When SmS2 (space group Pbcm) is calculated with PET-OMat-S (machine-learned potential) (remark: doubtful: it includes the strain energy of another functional's geometry), the ΔE relative to P21/c is 52.17 meV atom⁻¹.